Computed values

[strained cells' levels (r2SCAN, without spin-orbit coupling)] monoclinic CdZn3Sb8 in C2, temperature: 900, bands: hse06, carriers: electrons, doping: 19: deformation potential Ξ of the conduction band = 1.6 eV